Calculated properties

| Crystal | Space group | Method | Result |
|---|---|---|---|
| NiSrP | P-6m2 | HSE06 hybrid DFT | cell volume V (Z = 1) 59.29 Å³ |
| Al2Cu4Ni | R-3m | HSEsol | unit cell volume (hexagonal axes, Z = 3) 255.8 Å³ |
| HfFe2Si2 | Pbcm | r2SCAN meta-GGA | unit-cell volume (Z = 4) 263.0 Å³ |
| rhombohedral BS | - | DFT-LDA | unit cell volume (hexagonal axes) 157.3 Å³; number of atoms in the cell 12 |
| Zr4NbN4 | I4/m | r2SCAN+SOC | volume of the unit cell (18 atoms) 234.1 Å³; volume per atom 13.01 Å³ |
| ZnSnMgSe3 | P3m1 | r2SCAN meta-GGA | cell volume (6 atoms) 133.0 Å³; volume per atom 22.17 Å³ |
| LiCu2TaSeS3 | C2 | DFT (PBEsol) | conventional cell volume 725.5 Å³; number of formula units Z 4 |
| ZnMg2Si | Amm2 | r2SCAN meta-GGA | volume of the unit cell 149.7 Å³; number of formula units Z 2 |
| rock-salt AlN | - | DFT (PBE) | unit cell volume 67.38 Å³; number of formula units Z 4 |
| KSnCl3 | Pnma | r2SCAN+rVV10 | cell volume V 550.8 Å³; number of formula units Z 4 |
| ZrSb | P213 | r2SCAN meta-GGA | cell volume V 182.7 Å³; number of atoms in the cell 8 |
| MgCd4S5 | R3m | HSE06 hybrid DFT | unit-cell volume (hexagonal axes) 747.7 Å³; number of formula units Z 3 |
| ZnMg4S2TeSe2 | Cm | r2SCAN meta-GGA | conventional cell volume 506.1 Å³; number of formula units Z 2 |
| Ga4CuIr3La2 | P-4m2 | r2SCAN meta-GGA | cell volume (10 atoms) 188.6 Å³ |
| Tm6MnSn2S14 | P3 | r2SCAN meta-GGA | volume of the unit cell (23 atoms) 489.4 Å³ |
| Mg5ZrTa3 | Imm2 | PET-OMAD-S (machine-learned potential) | volume of the conventional unit cell (Z = 2) 364.6 Å³ |
| GaSrBa2O | P4/mmm | LAK | unit cell volume 158.5 Å³; number of formula units Z 1 |
| ZnKSb | P63/mmc | r2SCAN meta-GGA | conventional cell volume 187.2 Å³; number of formula units Z 2 |
| CdZnMgSe2Te | Cm | WC | volume of the unit cell 677.0 Å³; number of formula units Z 4 |
| Sn5GeSi2 | Cm | r2SCAN meta-GGA | volume of the unit cell 471.9 Å³; number of formula units Z 2 |
| Cd3K2GeAs4 | Ibam | r2SCAN meta-GGA | volume of the unit cell (Z = 4) 1094 Å³; volume per atom 27.34 Å³ |
| Pr3Pt3Sb4 | I-43d | r2SCAN meta-GGA | volume of the conventional unit cell 997.2 Å³; number of atoms in the cell 40 |
| GaAlTl2Se4 | I-42m | PBEsol+D3 | conventional cell volume 401.5 Å³; number of formula units Z 2 |
| W2VTi | Cmmm | r2SCAN meta-GGA | unit cell volume 122.3 Å³; number of atoms in the cell 8 |